Calculated properties

compound, space group, method, result
Y2ScCu4Ge4 (yttrium scandium copper germanide), #71, r2SCAN, resistivity times mean free path along worst axis 50.7 ×10⁻¹⁶ Ω m²
IrAgB (iridium silver boride), #43, r2SCAN, resistivity times mean free path along worst axis 48.5 ×10⁻¹⁶ Ω m²
BaSrCa2Au intermetallic, #123, r2SCAN, resistivity times mean free path along worst axis 32.7 ×10⁻¹⁶ Ω m²
ordered Mg0.625Hg0.375, #193, r2SCAN, resistivity times mean free path along worst axis 18.5 ×10⁻¹⁶ Ω m²
Rb3NpV2Se6 (rubidium neptunium vanadium selenide), #12, r2SCAN+rVV10, resistivity times mean free path along worst axis 300 ×10⁻¹⁶ Ω m²; spin polarisation of current 100 %
Ti5Ga2C3 (titanium gallium carbide), #166, r2SCAN, resistivity times mean free path along worst axis 102 ×10⁻¹⁶ Ω m²
ZrNbRu2Si2, Pm, r2SCAN, resistivity times mean free path along worst axis 51.9 ×10⁻¹⁶ Ω m²
FeSr3Sb2O9, #12, r2SCAN+U, resistivity times mean free path along worst axis 680 ×10⁻¹⁶ Ω m²
VNbSi2As2, #99, r2SCAN, resistivity times mean free path along worst axis 53.0 ×10⁻¹⁶ Ω m²
TiTa2Ir intermetallic, #40, r2SCAN, resistivity times mean free path along worst axis 14.9 ×10⁻¹⁶ Ω m²
CoRhIr intermetallic, #44, r2SCAN, resistivity times mean free path along worst axis 7.36 ×10⁻¹⁶ Ω m²; spin polarisation of current -26 %
VWC (vanadium tungsten carbide), #156, r2SCAN, resistivity times mean free path along worst axis 10.0 ×10⁻¹⁶ Ω m²
Rh4PdPt2 intermetallic, #166, r2SCAN, resistivity times mean free path along worst axis 6.22 ×10⁻¹⁶ Ω m²; spin polarisation of current -9 %
VPt6Sb (vanadium platinum antimonide), #123, r2SCAN, resistivity times mean free path along worst axis 18.7 ×10⁻¹⁶ Ω m²; spin polarisation of current 34 %
Ni2CuGa intermetallic, #59, r2SCAN, resistivity times mean free path along worst axis 13.2 ×10⁻¹⁶ Ω m²
V4C2SbS, #187, r2SCAN, resistivity times mean free path along worst axis 30.2 ×10⁻¹⁶ Ω m²
Ca2CuGe3 (calcium copper germanide), #25, r2SCAN, resistivity times mean free path along worst axis 34.8 ×10⁻¹⁶ Ω m²
La2CuZn intermetallic, #123, r2SCAN, resistivity times mean free path along worst axis 13.3 ×10⁻¹⁶ Ω m²
CaIr3Si7, R-3c, r2SCAN, resistivity times mean free path along worst axis 51.1 ×10⁻¹⁶ Ω m²
Sc3GeTe2, C2/c, r2SCAN, resistivity times mean free path along worst axis 29.0 ×10⁻¹⁶ Ω m²
Y2NiS (yttrium nickel sulfide), #63, r2SCAN, resistivity times mean free path along worst axis 68.8 ×10⁻¹⁶ Ω m²
Na6BaHg2, P4/mmm, r2SCAN, resistivity times mean free path along worst axis 23.5 ×10⁻¹⁶ Ω m²
tantalum diselenide, #166, r2SCAN+rVV10, resistivity times mean free path along worst axis 60.4 ×10⁻¹⁶ Ω m²
Mn3Pd5Sn2 intermetallic, #166, r2SCAN, resistivity times mean free path along worst axis 16.8 ×10⁻¹⁶ Ω m²; spin polarisation of current 30 %
MgAgGa intermetallic, #189, r2SCAN, resistivity times mean free path along worst axis 17.4 ×10⁻¹⁶ Ω m²
ScPtGe (scandium platinum germanide), #186, r2SCAN, resistivity times mean free path along worst axis 13.8 ×10⁻¹⁶ Ω m²
Ba2Sn3Ge, Pmm2, r2SCAN, resistivity times mean free path along worst axis 35.9 ×10⁻¹⁶ Ω m²
Fe4CoGa intermetallic, #123, r2SCAN, resistivity times mean free path along worst axis 13.4 ×10⁻¹⁶ Ω m²; spin polarisation of current 81 %
La3Si5 (lanthanum silicide), #190, r2SCAN, resistivity times mean free path along worst axis 145 ×10⁻¹⁶ Ω m²
PtCuAu3 intermetallic, #15, r2SCAN, resistivity times mean free path along worst axis 11.8 ×10⁻¹⁶ Ω m²
Y3Pd2Au3 intermetallic, #189, r2SCAN, resistivity times mean free path along worst axis 17.2 ×10⁻¹⁶ Ω m²
CaRh6Si4 (calcium rhodium silicide), #187, r2SCAN, resistivity times mean free path along worst axis 21.5 ×10⁻¹⁶ Ω m²